Calculated properties

GdScGe₂O₇ (space group C2, #5) was studied in r²SCAN shifted to the HSE06 gap, where its long-wavelength refractive index equals 1.82, its optical dielectric constant equals 3.33, its RI at 589 nm equals 1.85, its long-wavelength birefringence equals 0.047, its birefringence at 589 nm equals 0.049 and its Abbe's number equals 48. Within r²SCAN+U shifted to the HSE06 gap, BaTb₂NiO₅ (space group Immm, #71) is found to have a long-wavelength refractive index of 2.03, an optical dielectric constant of 4.11, a RI at 589 nm of 2.07, a long-wavelength birefringence of 0.035, a birefringence at 589 nm of 0.038 and an Abbe's number of 35.